## Sr2CePaP4 (strontium cerium protactinium phosphide) (P2/m, no. 10)
HSE06 results
calculated energy gap: 0.71 eV

## ZrHfNiSi3 (Amm2)
HSE06 results
calculated energy gap: 0.00 eV

## ZnSc2Zr (P4/mmm)
HSE12s+SOC results
calculated energy gap: 0.00 eV

## CdZn5S4Te2 (P3m1, no. 156)
r2SCAN results
remark: doubtful: the gap is so narrow that the bands may be crossed or inverted
calculated energy gap: 0.06 eV

## BaEuMgSb2 (barium europium magnesium antimonide) (Cmc2_1, no. 36)
HSE06 results
calculated energy gap: 0.35 eV

## Hf-Ti-Pd compound HfTi2Pd9 (P4/mmm, no. 123)
r2SCAN results
calculated energy gap: 0.00 eV

## yttrium hafnate pyrochlore
HSE06 with spin-orbit coupling results
calculated energy gap: 4.72 eV

## europium iron garnet (Eu3Fe5O12)
r2SCANh results
calculated energy gap: 1.62 eV

## SrCu2GaS4 (strontium copper gallium sulfide) (I-42m, no. 121)
HSE06 results
calculated energy gap: 0.00 eV

## SrMg16Zn15Te32 (strontium magnesium zinc telluride) (P-42m, no. 111)
HSEsol results
calculated energy gap: 2.43 eV

## ordered Cd0.5Zn0.5O (R3m, no. 160)
HSE06 results
calculated energy gap: 1.41 eV

## Cu3PSe2S2 (Pc, no. 7)
DD-RSH-CAM with spin-orbit coupling results
calculated energy gap: 1.82 eV

## Ca2CoPt3 (R-3m)
HSE06 results
remark: not the ground state
calculated energy gap: 0.00 eV

## RbB2NbO6 (R-3, no. 148), on the lattice of KB2NbO6
GW (G0W0@HSE06) results
calculated energy gap: 5.08 eV

## Nb4InAlC2 (niobium indium aluminum carbide) (P-6m2, no. 187)
r2SCAN results
calculated energy gap: 0.00 eV

## Ba-Rh-Sn compound BaRh2Sn2 (Fddd, no. 70)
HSE06 results
calculated energy gap: 0.00 eV

## ilmenite magnesium metatitanate, on the r2SCAN structure
PBE0 results
calculated energy gap: 6.07 eV
measured: band gap 3.7 eV (298 K)

## VNbMoP3 (vanadium niobium molybdenum phosphide) (R3, no. 146), -0.8% biaxial strain in the (0001) plane
SOGGA results
calculated energy gap: 0.00 eV

## ordered In0.25Al0.75As (P-43m, no. 215), +1.6% uniaxial strain along [001]
mBJ results
calculated energy gap: 2.07 eV

## strontium gallate (Pnma, no. 62)
GW (G0W0@PBE) results
calculated energy gap: 4.52 eV
measured: SrGa2O4 (phase not stated): optical gap 4.7 eV (optical absorption)

## NiCr11S16 (P-1)
HSE06 results
calculated energy gap: 0.29 eV

## K6ZnS4 (potassium zinc sulfide) (P6_3mc, no. 186)
HSE06 results
calculated energy gap: 2.99 eV

## Sr2ZrGeO6 (Fm-3m, no. 225)
r2SCAN results
calculated energy gap: 4.84 eV

## Cd8Si8Sb15S (C2)
HSEsol results
calculated energy gap: 0.00 eV

## Sr2Nb2O7 (C2/m)
HSE06 results
calculated energy gap: 5.60 eV
measured: Sr2Nb2O7 ((110) layered perovskite, Cmc21): band gap 4.1 eV

## CuMn2NbO6 (copper manganese niobium oxide) (R3, no. 146)
vdW-DF-cx results
calculated energy gap: 0.85 eV

## Ca2AsPO7 (Cm, no. 8)
HSE06 results
calculated energy gap: 6.22 eV

## Sr2ScP2 (strontium scandium phosphide) (Ibam, no. 72)
HSE06 results
calculated energy gap: 0.00 eV

## SiH4 (C2/c), at 6 GPa
r2SCAN0 results
calculated energy gap: 6.33 eV

## CuInxB1−xSe2 (x = 0.75) (I-42d, no. 122), random solid solution
HSE06 results
calculated energy gap: 1.06 eV

## Zr2S (zirconium sulfide) (P6_3/mmc, no. 194), -1.5% uniaxial strain along [0001]
WC results
calculated energy gap: 0.00 eV

## C12H8CoCuN8O4 (C2/c)
HSE06 results
calculated energy gap: 2.98 eV